First-principles data

formula	symmetry	method	formation energy [eV/atom]
Rb3LaBi2S6	C2/m	r²SCAN+rVV10	-1.36